{"formula": "Mo(110) on TaSi2(11−21) (C40 structure)", "xc": "r²SCAN+rVV10", "spacing [Å]": 1.86}